Computed values

Compound	Symmetry	Theory	Result
AuPtTeO6	C2/c	DFT (r2SCAN)	electrons per atom (filled shells, Te 5p) 1.3; band centre from the valence band top (filled shells, Te 5p) -6.66 eV; electrons per atom (filled shells, O 2p) 4.9; band centre from the valence band top (filled shells, O 2p) -4.18 eV
LaZn2Ga2	I4/mmm	DFT (r2SCAN)	electrons per atom (filled shells, Ga 4s) 1.3; band centre from the Fermi level (filled shells, Ga 4s) -6.69 eV; electrons per atom (filled shells, Ga 4p) 2.8; band centre from the Fermi level (filled shells, Ga 4p) -2.65 eV